Calculated properties

DFT-r2SCAN run on BaTeSe2 (P4mm), biaxial ε∥ = -2%, (001) plane finished: strain energy = 11.77 meV atom⁻¹, average in-plane stress (σxx + σyy)/2 (tensile > 0) = -3.069 GPa
DFT-r2SCAN run on ordered CaSe0.25Te0.75 (Cmmm), +3% axial strain in the [010] direction finished: strain energy = 6.895 meV atom⁻¹, stress along the uniaxial loading direction (positive for tension) = 2.253 GPa
DFT-PBEsol run on keatite (SiO2) (P43212), +1.2% shear strain between [001] and [110] finished: strain energy = 0.168 meV atom⁻¹, shearing stress (τ) = 0.271 GPa
TM run on Si2N2O (Cmc21), +1.2% shear strain between [100] and [001] finished: strain energy = 0.316 meV atom⁻¹, shearing stress (τ) = 0.694 GPa
r²SCAN+rVV10 run on WSSe (P-3m1), biaxial ε∥ = -2.4%, (0001) plane finished: strain energy = 20.20 meV atom⁻¹, average in-plane stress (σxx + σyy)/2 (tensile > 0) = -7.188 GPa
MACE-MPA-0+D3(BJ) (machine-learned potential) run on Ge3Ga3Sb3SeS2 (P31m), uniaxial ε_[11-20] = +2%, ε⊥ = 0 finished: strain energy = 1.803 meV atom⁻¹, stress along the uniaxial loading direction (positive for tension) = 1.085 GPa
PET-OMAD-S (machine-learned potential) run on ordered Hg0.8Zn0.2Se0.4Te0.6 (Imm2), +3% shear deformation between [001] and [010] finished: strain energy = 1.816 meV atom⁻¹, shearing stress (τ) = 0.627 GPa
r²SCAN+rVV10+SOC run on Sn3TeSe5 (R3), +1.5% biaxial strain in the (0001) plane, other dimensions held finished: strain energy = 4.866 meV atom⁻¹, average in-plane stress (σxx + σyy)/2 (tensile > 0) = 1.831 GPa
DFT-PBEsol run on ZrGeSiN4 (Imma), +1% equibiaxial strain in (001), other strain components zero finished: strain energy = 3.595 meV atom⁻¹, average in-plane stress (σxx + σyy)/2 (tensile > 0) = 5.393 GPa
DFT-PBEsol run on ordered InP0.5As0.5 (P3m1), biaxial ε∥ = +1.2%, (0001) plane finished: strain energy = 3.013 meV atom⁻¹, average in-plane stress (σxx + σyy)/2 (tensile > 0) = 1.470 GPa
DFT-PBEsol run on LiRhF4 (Cmmm), -1.2% axial strain in the [010] direction finished: strain energy = 0.177 meV atom⁻¹, stress along the uniaxial loading direction (positive for tension) = -0.428 GPa
DFT-HSE06 run on Hg6ZnS2Se5 (R3m), +1.12% shear deformation between [0001] and [1-100] finished: strain energy = 0.173 meV atom⁻¹, shearing stress (τ) = 0.179 GPa